Formula	Space group	System	Functional	Result
GaMoO4	C2/m, monoclinic	-	a learned potential, harmonic, on a structure that the potential relaxed and DFT didn't	MLIP ratio of the top to the bottom of the first phonon gap (1 if gapless) 1; zero-point vibrational energy (ZPVE) from a machine-learning interatomic potential 75.8 meV/atom; harmonic lattice entropy at 298 K from ML force field phonons 95.4 J/(mol K)
NbSb	P63/mmc, hexagonal	element: Sb	PBEsol, harmonic	top-to-bottom frequency ratio of the lowest-lying gap in the PBEsol phonon spectrum (1 when there is no gap) 1; zero-point vibrational energy calculated with PBEsol 30.4 meV/atom; vibrational contribution to the entropy at T = 298 K from DFT-PBEsol 65.8 J/(mol K); constant-volume heat capacity at 298 K (PBEsol, harmonic approximation) 47.2 J/(mol K); Sb-projected mean phonon frequency from PBEsol 156 cm-1; DFT-PBEsol per-axis ⟨u²⟩^(1/2) of Sb at T = 298 K 0.062 Å